First-principles data

[LAK] C16 Zr₂Ni (space group I4/mcm): Ni spin moment = 0.00 μB